First-principles data

[PBEsol] ordered Mg₀.₅Cd₀.₅Te [P4̄m2]: volume of the conventional unit cell = 135.3 Å³, number of atoms in the cell = 4
[r2SCAN] Ba₃NiCu₂ [C2/m]: volume of the conventional unit cell (24 atoms) = 839.8 Å³
[PBE] PbCaTi₂O₆ [I4̄2m]: volume of the conventional unit cell (20 atoms) = 240.2 Å³, volume per atom = 12.01 Å³
[PBEsol] InB₃N₂As₂ [P3m1]: volume of the conventional unit cell (Z = 1) = 97.76 Å³
[PET-MAD-S 1.6 (machine-learned potential)] CoPdNi₂Si₄ [Pm]: volume of the conventional unit cell (8 atoms) = 100.1 Å³, volume per atom = 12.52 Å³
[LDA] AuPd2 [Immm]: volume of the conventional unit cell (6 atoms) = 90.35 Å³
[EAM (force field)] Ti4MoAl3 [Cm] (remark: doubtful): volume of the conventional unit cell (16 atoms) = 280.7 Å³
[HSE06] SrZrN₂ [R3̄m]: volume of the conventional unit cell (hexagonal axes) = 173.0 Å³, number of formula units Z = 3, volume per atom = 14.42 Å³
[HSE06+D3(BJ)] In₂Sb₂S₃Te₃ [R3̄m]: volume of the conventional unit cell (hexagonal axes) = 762.9 Å³, number of formula units Z = 3
[CHGNet 0.3.0 (machine-learned potential)] K2CoPdF6 [P4/mmm]: volume of the conventional unit cell (Z = 1) = 151.7 Å³
[PET-OMat-S (machine-learned potential)] Sn₄CdHg₃S₈ [P3̄m1]: volume of the conventional unit cell = 459.1 Å³, number of formula units Z = 1, volume per atom = 28.69 Å³
[PBEsol] Ni4ZnCdO8 [I-4]: volume of the conventional unit cell (28 atoms) = 286.7 Å³
[PET-OMat-S (machine-learned potential)] Cd₂SeTe [P3m1]: volume of the conventional unit cell = 132.3 Å³, number of formula units Z = 1, volume per atom = 33.06 Å³
[r2SCAN] Ga3SbTe2 [P-3m1]: volume of the conventional unit cell (6 atoms) = 147.7 Å³, volume per atom = 24.61 Å³
[OFR2] CuNbAl₂ [P4/mmm]: volume of the conventional unit cell (4 atoms) = 58.33 Å³
[rev-vdW-DF2] AlBN₂ [Amm2]: volume of the conventional unit cell = 235.2 Å³, number of atoms in the cell = 24
[r2SCAN] YTi3B8 [P6/mmm]: volume of the conventional unit cell = 113.3 Å³, number of atoms in the cell = 12
[r2SCAN+rVV10] KSi3P3 [Pmn21]: volume of the conventional unit cell (Z = 2) = 327.9 Å³
[r2SCAN] LiMgAsS₄ [I4̄]: volume of the conventional unit cell = 333.5 Å³, number of formula units Z = 2, volume per atom = 23.82 Å³
[LDA] WSSe [Cm]: volume of the conventional unit cell = 333.9 Å³, number of atoms in the cell = 18
[PET-OMAD-S (machine-learned potential)] TaNbC [P3m1]: volume of the conventional unit cell = 41.15 Å³, number of formula units Z = 1
[r2SCAN] CaCo₂As₂ [P4/nmm]: volume of the conventional unit cell (Z = 2) = 161.2 Å³, volume per atom = 16.12 Å³
[PBEsol] Rh₂LiSi₂ [P4/mbm]: volume of the conventional unit cell = 132.6 Å³, number of atoms in the cell = 10, volume per atom = 13.26 Å³
[PET-MAD-S 1.6 (machine-learned potential)] Ta₁₂Sn₃Au [Fm3̄]: volume of the conventional unit cell = 1164 Å³, number of formula units Z = 4
[PBE] InI [Cmcm]: volume of the conventional unit cell = 306.0 Å³, number of atoms in the cell = 8
[r2SCAN] Cs₂Ag₂ZrTe₄ [C222]: volume of the conventional unit cell = 677.0 Å³, number of atoms in the cell = 18
[r2SCAN] Zr₂Cr₃Ir [R3̄m]: volume of the conventional unit cell (hexagonal axes) = 276.2 Å³, number of atoms in the cell = 18
[r2SCAN+rVV10] La₂PbSnO₆ [R3̄]: volume of the conventional unit cell (hexagonal axes) = 472.1 Å³, number of formula units Z = 3
[r2SCAN] Ti₆NbRh₅ [Immm]: volume of the conventional unit cell (Z = 2) = 359.5 Å³
[PBE] InP [P4/nmm]: volume of the conventional unit cell = 92.23 Å³, number of formula units Z = 2, volume per atom = 23.06 Å³
[r2SCAN] La2Cd7In2Bi9 [Cm]: volume of the conventional unit cell = 1349 Å³, number of formula units Z = 2
[r2SCAN] BiTe [Fm3̄m]: volume of the conventional unit cell = 270.7 Å³, number of formula units Z = 4